compound & symmetry & method & theoretical absorption onset relative to the band gap [eV] & energy at which direct absorption first reaches 10 per micrometre [eV] & α$_{dir}$(589 nm) [per μm] & theoretical maximum power conversion efficiency of a 0.5 μm thick solar cell from direct absorption [%] \\
\hline
CrCu$_{2}$Rb$_{2}$S$_{4}$ & P4$_{2}$/mcm, #132 & r2SCAN shifted to the HSE06 gap & 0.52 & 1.90 & 13 & 18.1 \\
CBTSe & Ama2, #40 & r2SCAN+rVV10 shifted to the HSE06 gap & 0.07 & 2.08 & 11 & 28.7 \\
silicon & Imma, #74 & r2SCAN shifted to the HSE06 gap & 0.52 & 2.75 & 1.6 & 18.1 \\
CdMg$_{2}$Sb$_{2}$ & P3m1, #156 & r2SCAN+rVV10 shifted to the HSE06 gap & 1.20 & 1.57 & 22 & 0.3 \\